DFT results

r2SCAN run on barium thiocyanate (100) surface [C2/c, #15], S-terminated, with C beneath, from the bulk band edges finished: surface EA = 2.48 eV
MS0 run on PbClI [P3m1, #156], two-dimensional structure, 2 monolayers (remark: doubtful) finished: surface EA = 3.64 eV
r²SCAN+U run on iron cobaltite (011) surface [Imma, #74], terminated by half a plane of Fe, with Co beneath, from the bulk band edges finished: surface EA = 2.86 eV
r2SCAN run on La₂GaN₃ (10-1) surface [C2/c, #15], LaGa-terminated, with LaN₂ beneath, from the bulk band edges finished: surface EA = 1.28 eV
r2SCAN run on La3AuSiS7 [P63], (10-10) surface, ending in half a plane of Au over S, from the bulk band edges finished: surface EA = 3.40 eV
HSE06 run on WMo₂S₆, two-dimensional structure, biaxial in-plane strain ε = +3% finished: EA = 4.71 eV
r2SCAN run on Rb₂Mo₃O₉(SeO₃) [P6₃, #173], (10-10) surface, terminated by half a plane of O, with half a plane of O and O beneath, from the bulk band edges finished: surface EA = 4.54 eV
PBEsol run on InNiF₆ (10-10) surface [R-3, #148], 7.3 Å slab finished: surface EA = 8.20 eV
HSE06 run on BaYCuTe3 [Cmcm], (001) surface, ending in half a plane of BaCuTe over Te, from the bulk band edges finished: surface EA = 3.53 eV
HSE06 run on SrCa(O2)2 [C2/m], (001) surface, ending in O over Ca, from the bulk band edges finished: surface EA = 0.62 eV
HSE06 run on potassium dodecafluoro-closo-dodecaborate (110) surface [C2/c, #15], terminated by 2 F (out of 3 F), with half a plane of K, F (out of 3 F) and 2 B beneath, from the bulk band edges finished: surface EA = 3.14 eV
HSE06 run on ZnGeAsP (110) surface [I2₁2₁2₁, #24], ZnGeAs₂-terminated, with ZnGeP₂ beneath, from the bulk band edges finished: surface EA = 3.77 eV